According to r2SCAN meta-GGA, NaMnSn₃O₈ [#8] (remark: another spin order may be lower) has a total moment μ_tot of 4.00 μB per formula unit.